At the DFT-r2SCAN level, Au₄SnSb [P4mm, no. 99] shows a cell volume V (6 atoms) of 125.0 Å³.
At the DFT-HSE06 level, Ag2ZnSiTe2S2 [C2] shows a cell volume V of 403.0 Å³ and a number of formula units Z of 2.